Compound & Space group & System & Functional & Result \\
\hline
orthorhombic MgHg$_4$STe$_4$ & Imm2, No. 44 & - & HISS & calculated smallest valence-to-conduction band gap at the same k-point 0.635 eV; hole eff. mass (directional harmonic avg.) 0.144 m_e \\
monoclinic Ag$_2$C$_2$N$_2$SeS & Pm, No. 6 & - & HSE06 & calculated smallest valence-to-conduction band gap at the same k-point 3.488 eV; hole eff. mass (directional harmonic avg.) 0.608 m_e \\
tetragonal Na$_3$AsS$_4$ & I$\bar{4}$2m, No. 121 & - & evGW@r²SCAN & calculated smallest valence-to-conduction band gap at the same k-point 5.524 eV \\
triclinic C$_{10}$H$_6$Te$_2$ & P$\bar{1}$, No. 2 & (001) plane strained biaxially by -1.2% & rVV10 & calculated smallest valence-to-conduction band gap at the same k-point 1.890 eV \\